{"formula": "rhombohedral Ni3Se2 (01-12)/tetragonal SrO2 (001) interface", "xc": "r2SCAN+rVV10", "remark": "this method failed a lab check: work of separation", "work of separation [J/m²]": 0.30}
{"formula": "Ir3TbB2", "sg": "P6/mmm", "xc": "hybrid DFT (HSE06)", "undoped carriers of each sign (300 K) [per cm³]": 2.1e+21, "undoped carriers of each sign (600 K) [per cm³]": 2.1e+21, "undoped carriers of each sign (900 K) [per cm³]": 2.2e+21}
{"formula": "sinoite (Si2N2O)", "case": "F-O pair (F_{O}–O_{N})", "xc": "hybrid DFT (HSE06)", "binding energy (positive if they attract) (Fermi level at the valence band's top) [eV]": -0.60, "binding energy (positive if they attract) (Fermi level at mid-gap) [eV]": 0.83}
{"formula": "NiAgCu2", "sg": "P2/m", "case": "+2% biaxial strain in the (100) plane", "xc": "DFT-PBEsol", "volume [Å³/atom]": 13}
{"formula": "KNaAg2C4N4", "sg": "P2/m", "case": "at 6 GPa", "xc": "PBE0", "lowest optical phonon at the zone centre (negative if imaginary) [cm⁻¹]": 31.33}
{"formula": "In3Rh2Ti3", "sg": "P-62m", "case": "(11-21) face", "xc": "DFT (r2SCAN)", "surface energy [J/m2]": 1.5}
{"formula": "CoSb(PO4)2", "sg": "P-1", "xc": "r2SCAN+U", "energy above hull [meV/atom]": 55, "density [g/cm³]": 4.14, "formation energy with spin-orbit coupling [eV/atom]": -2.046}
{"formula": "C12H19NNiSi", "sg": "P-1", "xc": "r2SCAN+rVV10", "elastic constant (C45) [GPa]": 1.1, "elastic constant (C46) [GPa]": 1.2, "elastic constant (C56) [GPa]": -1.3}
{"formula": "MgGeN2", "sg": "I-42d", "case": "Mg vacancy, in equilibrium with the phases into which the crystal would decompose", "xc": "r2SCAN with HSE06 band edges", "remark": "further charges may be stable", "formation energy with Fermi level in mid gap [eV]": 5.37}
{"formula": "Cd3ZnRu2Ti6", "sg": "I4mm", "xc": "MACE-MPA-0 (machine-learned potential)", "remark": "doubtful: it relaxed to a cell whose proportions differ from the given one's by over 8%", "transverse speed of sound in a polycrystal [km/s]": 2.370, "elastic Debye temperature [K]": 307.3}
{"formula": "Zr6AgBi2", "sg": "P-62m", "xc": "DFT (r2SCAN)", "plasma frequency [eV]": 2.81, "rms Fermi velocity [×10⁵ m/s]": 3.00, "resistivity times mean free path [×10⁻¹⁶ Ω m²]": 19.4, "lowest plasma frequency [eV]": 1.57, "highest plasma frequency [eV]": 4.33, "resistivity times mean free path along best axis [×10⁻¹⁶ Ω m²]": 8.46}
{"formula": "a-In0.28Zn0.28Ga0.26Al0.18Ox", "xc": "r2SCAN+rVV10", "remark": "a learned potential made the glass", "mean Born charge (Al) [e]": 2.78, "mean Born charge (Ga) [e]": 2.88, "mean Born charge (In) [e]": 3.19, "mean Born charge (O) [e]": -2.01, "mean Born charge (Zn) [e]": 2.12}